First-principles data

Task: estimate the r2SCAN result for Ru3AlCo3 (#160) (remark: not the ground state).
Answer: net magnetic moment 8.33 μB per formula unit

Q: What does r2SCAN give for LaPd3Au9 (#12)?
A: The net magnetic moment is 0.00 μB per formula unit.

Task: estimate the HSE06 result for Cr2CoB2 (P4/mbm).
Answer: net magnetic moment 4.95 μB per formula unit

Task: estimate the r2SCAN result for Li2B2S5 (#63).
Answer: net magnetic moment 0.00 μB per formula unit

Q: What does r2SCAN give for CoNi2Zn (Pmmm)?
A: The net magnetic moment is 2.8 μB per formula unit.

Q: What does r2SCAN give for TaVC2 (I41/amd)?
A: The net magnetic moment is 0.00 μB per formula unit.

Task: estimate the mTASK result for OsInO4 (#14) (remark: other calculations of this phase find no net moment).
Answer: net magnetic moment 2.89 μB per formula unit

Q: What does r2SCAN give for Mn5Al6 (Immm)?
A: The net magnetic moment is 14.16 μB per formula unit.

Q: What does r2SCAN give for Sr2Fe4CP3 (#38)?
A: The net magnetic moment is 0.00 μB per formula unit.

Q: What does r²SCAN+U give for CdNiF4 (#14)?
A: The net magnetic moment is 0.00 μB per formula unit.

Task: estimate the r²SCAN+U+rVV10 result for RbMnBrCl2 (#166).
Answer: net magnetic moment 0.00 μB per formula unit

Q: What does PBE give for Li2BaSi (Pmmn)?
A: The net magnetic moment is 0.00 μB per formula unit.

Q: What does LDA (VWN) give for FeRhAu (#129) (remark: another spin order may be lower)?
A: The net magnetic moment is 2.79 μB per formula unit.

Q: What does r2SCAN give for Co18Au20Ge3 (P-3) (remark: the magnetic order is undecided)?
A: The net magnetic moment is 32.26 μB per formula unit.

Q: What does r2SCAN give for Mn4Pd3Ni (#123) (remark: another spin order may be lower)?
A: The net magnetic moment is 18.35 μB per formula unit.

Task: estimate the LDA result for LiMgFeO3 (#44).
Answer: net magnetic moment 0.00 μB per formula unit